Calculated properties

With r2SCAN with HSE06 band edges, we obtain for NiSi on Si(110), with segregated Sc (remark: this method failed its lab check) an electron Schottky barrier of 0.39 eV and a hole Schottky barrier of 0.73 eV.
Calculations on amorphous Sc0.8Zr0.2O1.6 on 4H-SiC with r2SCAN with hybrid band edges (remark: a learned potential made the glass; this method failed a lab check: barrier for electrons) yield a CBO (Sc0.8Zr0.2O1.6 minus 4H-SiC) of 0.428 eV.
With r2SCAN with HSE06 band edges, we obtain for Hf2Si on a Si(110) substrate, with Ge segregated at the interface (remark: this method failed its lab check) an electron Schottky barrier of 0.37 eV and a hole Schottky barrier of 0.74 eV.